DFT results

| Formula | Symmetry | Method | Effective density of valence states at 300 K [per cm³] | Distance to the next valence band of its spin [eV] | Distance to the valence top of the other spin [eV] |
|---|---|---|---|---|---|
| CuBa₂Cl₆ | P2₁/c, monoclinic | r2SCAN+rVV10 | 3.6e+20 | 0.00 | 0.09 |
| AgCr2PaO8 | I-4m2 | r2SCAN | 5.3e+19 | 0.25 | 1.02 |
| RaMn₂O₉P₂ | C2, monoclinic | r2SCAN+U | 6.7e+20 | 0.11 | 0.68 |
| Cs3Na2NpCl9 | P-3m1 | r2SCAN+rVV10 | 6.6e+20 | 0.00 | 0.00 |
| NiRbAsCl₆ | P312, trigonal | r2SCAN+U+rVV10 | 9.6e+20 | 0.58 | 0.07 |
| PdMn₃O₈ | R3̄m, rhombohedral | r2SCAN+U+rVV10 | 5.8e+20 | 0.15 | 0.37 |
| BaPuB₂O₆ | R3̄, rhombohedral | r2SCAN | 4.4e+20 | 0.18 | 1.16 |
| MgTi3V5O16 | P1 | r2SCAN+U | 2.8e+20 | 0.06 | 2.23 |